First-principles data

V6CoNi in Pm-3 by r2SCAN -> E_hull 3 meV atom⁻¹, cohesive energy 4.84 eV/atom, electronic DOS g(EF) 0.98 per eV per atom, bare Sommerfeld coefficient 18.40 mJ/(mol K²), ρ 7.11 g cm⁻³
orthorhombic ordered Sc0.75Ga0.25N in Cmmm by PBEsol -> lowest zone-center optical phonon frequency (negative if imaginary) 95.59 1/cm, isotropically averaged linear thermal expansion coefficient (TEC) at room temperature 9.927 ppm/°C, Grüneisen coefficient at a temperature of 300 K 2.117, molar heat capacity at constant pressure and 300 K 39.24 J/(mol K), 298.15 K entropy 34.98 J/(mol K)
orthorhombic Ag2La3Mg9 in Immm by r2SCAN -> E_hull 89 meV atom⁻¹, cohesive energy 2.45 eV/atom, electronic DOS g(EF) 0.75 per eV per atom, bare Sommerfeld coefficient 24.8 mJ/(mol K²), ρ 3.94 g cm⁻³
Sr2AgAu3Zn4 in P-4m2 by r2SCAN -> E_hull 4 meV atom⁻¹, cohesive energy 2.74 eV/atom, electronic DOS g(EF) 0.41 per eV per atom, bare Sommerfeld coefficient 9.7 mJ/(mol K²), ρ 8.86 g cm⁻³, ΔEf with SOC -0.492 eV/atom
PbNbO3 in Pm-3m by PBEsol+DMFT -> Sommerfeld constant 5.730 mJ/(mol K²)
tetragonal Ru2UZn in P4/mmm by r2SCAN -> E_hull 0.0 meV atom⁻¹, cohesive energy 5.26 eV/atom, electronic DOS g(EF) 0.49 per eV per atom, bare Sommerfeld coefficient 4.68 mJ/(mol K²), ρ 13.36 g cm⁻³, ΔEf with SOC -0.437 eV/atom
trigonal F9HgNa2Rb3 in P-3m1 by r2SCAN -> E_hull 22 meV atom⁻¹, cohesive energy 3.21 eV/atom, electronic DOS g(EF) 0.57 per eV per atom, bare Sommerfeld coefficient 20.1 mJ/(mol K²), ρ 4.43 g cm⁻³, ΔEf with SOC -2.361 eV/atom
Sr2Pd5Si4 in Cmce by r2SCAN -> E_hull 0.0 meV atom⁻¹, cohesive energy 4.67 eV/atom, electronic DOS g(EF) 0.37 per eV per atom, bare Sommerfeld coefficient 9.7 mJ/(mol K²), ρ 6.55 g cm⁻³
tetragonal AgAlBaGa2 in I-4m2 by r2SCAN -> E_hull 32 meV atom⁻¹, cohesive energy 3.22 eV/atom, electronic DOS g(EF) 0.37 per eV per atom, bare Sommerfeld coefficient 4.40 mJ/(mol K²), ρ 5.98 g cm⁻³
MAX-phase CGaV2 by PBEsol+DMFT -> Sommerfeld constant 6.616 mJ/(mol K²)
tetragonal GaHfRh2 in I4/mmm by PBEsol+DMFT -> Sommerfeld constant 6.432 mJ/(mol K²)
cubic Al2CuRu in Fm-3m by PBEsol+DMFT -> Sommerfeld constant 3.968 mJ/(mol K²)
tetragonal AlFeZr4 in P4/mcc by r2SCAN -> E_hull 81 meV atom⁻¹, cohesive energy 5.35 eV/atom, electronic DOS g(EF) 0.95 per eV per atom, bare Sommerfeld coefficient 13.44 mJ/(mol K²), ρ 6.15 g cm⁻³
monoclinic C2GdI2Y in Cm by r2SCAN+rVV10 -> E_hull 0.0 meV atom⁻¹, cohesive energy 5.54 eV/atom, electronic DOS g(EF) 0.27 per eV per atom, bare Sommerfeld coefficient 3.84 mJ/(mol K²), ρ 5.84 g cm⁻³, ΔEf with SOC -1.042 eV/atom
monoclinic KLaO3Pd in C2/m by r2SCAN -> S_vib at 50 K 13.2 J/(mol K), S_vib at 100 K 46.8 J/(mol K), S_vib at 200 K 110.4 J/(mol K), S_vib at 298 K 159.0 J/(mol K), S_vib at 600 K 255.0 J/(mol K), S_vib at 1000 K 329.4 J/(mol K)
BaBe2N2 in I4/mcm by PBEsol -> lowest zone-center optical phonon frequency (negative if imaginary) 84.98 1/cm, isotropically averaged linear thermal expansion coefficient (TEC) at room temperature 9.020 ppm/°C, c-axis coefficient of thermal expansion (CTE) at room temperature 28.65 ppm/°C, Grüneisen coefficient at a temperature of 300 K 1.280, molar heat capacity at constant pressure and 300 K 81.70 J/(mol K), 298.15 K entropy 86.25 J/(mol K)